According to r2SCAN meta-GGA, θ-Ni2Si has a cell volume of 63.84 Å³ and a number of atoms in the cell of 6.

At the rev-vdW-DF2 level, SnC2N2O2 (P-1, triclinic) shows a conventional cell volume of 209.5 Å³ and a number of formula units Z of 2.

At the PET-OMAD-S (machine-learned potential) level, LiBa3SrB3N6 (R-3m) shows a volume of the conventional unit cell (hexagonal axes) of 680.4 Å³ and a number of formula units Z of 3.

According to r2SCANh, ε-Lu2S3 has a unit cell volume (hexagonal axes) of 712.2 Å³ and a number of formula units Z of 6.

At the Stillinger-Weber (force field) level, Cd4TeSSe2 (Cm, monoclinic) shows a unit cell volume of 454.6 Å³ and a number of formula units Z of 2.

According to r2SCAN meta-GGA, Li4Hg4In3 intermetallic (P2/m, monoclinic) has a cell volume of 227.6 Å³ and a number of formula units Z of 1.

At the DFT (PBEsol) level, the niobium vanadium molybdenum boride NbVMo2B4 (Amm2, orthorhombic) shows a cell volume V of 162.0 Å³ and a number of formula units Z of 2.

According to r2SCAN meta-GGA, LaNiPdSn2 intermetallic (P4/nmm, tetragonal) has a conventional cell volume of 213.4 Å³ and a number of formula units Z of 2.

According to rev-vdW-DF2, the bismuth fluoride BiF3 (Cmcm, orthorhombic) has a unit cell volume (16 atoms) of 218.4 Å³.

At the r2SCAN meta-GGA level, the titanium antimonide TiSb2 (I4/mcm, tetragonal) shows a cell volume (12 atoms) of 260.4 Å³ and a volume per atom of 21.70 Å³.

At the vdW-DF2 level, HgBe3STe3 (Amm2) shows a volume of the conventional unit cell of 406.8 Å³ and a number of formula units Z of 2.

According to DFT (PBE), the gold gallium telluride AuGaTe2 (P3m1, trigonal) has a unit-cell volume (4 atoms) of 128.7 Å³.

According to r2SCAN meta-GGA, the tin germanide SnGe2 (Pnnm, orthorhombic) has a cell volume (Z = 2) of 140.5 Å³.

According to SevenNet-0+D3(BJ) (machine-learned potential), C6H6Al2F2O4 (P-1, triclinic) has a volume of the unit cell of 202.9 Å³, a number of atoms in the cell of 20 and a volume per atom of 10.14 Å³.

At the DFT (PBEsol) level, the hafnium iron sulfide HfFeS2 (P-31m, trigonal) (remark: not the ground state) shows a unit cell volume (12 atoms) of 185.0 Å³ and a volume per atom of 15.42 Å³.

At the r2SCAN+rVV10 level, the silver zinc gallium telluride AgZn2GaTe4 (I-42m, tetragonal) shows a unit cell volume (Z = 2) of 466.7 Å³ and a volume per atom of 29.17 Å³.

According to rigid-ion Morse (force field), the strontium magnesium titanium oxide SrMgTi2O6 (Fm-3m, cubic) has a unit cell volume (40 atoms) of 464.2 Å³.

According to vdW-DF2, Sr3SnS (Pm-3m) has a unit-cell volume of 190.5 Å³ and a number of atoms in the cell of 5.

At the PBEsol, at 300 K with vibrations, on the crystal relaxed again in that level, hexagonal close-packed Mg shows a unit-cell volume of 46.14 Å³ and a number of atoms in the cell of 2.

At the r2SCAN meta-GGA level, FeSbTe (P21/c) shows a unit-cell volume of 256.3 Å³, a number of atoms in the cell of 12 and a volume per atom of 21.36 Å³.

At the rev-vdW-DF2 level, Ta2Si3C3Sn2 (R3m) shows a cell volume V (hexagonal axes, Z = 3) of 468.1 Å³.

At the r2SCAN+SOC level, Ti5WRu4 intermetallic (P4/mmm, tetragonal) shows a cell volume V (Z = 1) of 147.2 Å³.

According to r2SCAN+U, the lanthanum actinium iron oxide LaAc3Fe4O12 (Pm, monoclinic) has a unit cell volume of 251.8 Å³, a number of atoms in the cell of 20 and a volume per atom of 12.59 Å³.

According to r2SCAN meta-GGA, the calcium lanthanum copper oxide Ca5La3Cu8O16 (P4/mmm, tetragonal) has a volume of the unit cell (32 atoms) of 397.8 Å³ and a volume per atom of 12.43 Å³.

At the EAM (force field) level, Ta3Mo (P2/m) shows a unit-cell volume (Z = 1) of 69.23 Å³.

At the r2SCAN+rVV10 level, Tl2TiO3 (P21/m) shows a conventional cell volume (Z = 2) of 215.4 Å³ and a volume per atom of 17.95 Å³.

At the MACE-MPA-0 (machine-learned potential) level, Zn4TeSSe2 (Pm, monoclinic) shows a unit cell volume (8 atoms) of 193.6 Å³.

At the r2SCAN+rVV10 level, Au5In intermetallic (R32, rhombohedral) shows a conventional cell volume (hexagonal axes) of 320.2 Å³ and a number of atoms in the cell of 18.

At the PET-OMat-S (machine-learned potential) level, BaMgAu2 intermetallic (R-3m, rhombohedral) shows a unit cell volume (hexagonal axes) of 332.1 Å³ and a number of atoms in the cell of 12.

At the r2SCAN meta-GGA level, Y3Bi2Se (P-3m1) shows a cell volume (6 atoms) of 173.6 Å³.

At the rev-vdW-DF2 level, BiSb7S12 (Pm, monoclinic) shows a cell volume (Z = 1) of 486.0 Å³.

At the HSE06 hybrid DFT level, Hf2MnFeRu4 intermetallic (I4/mmm, tetragonal) shows a volume of the conventional unit cell (16 atoms) of 243.5 Å³.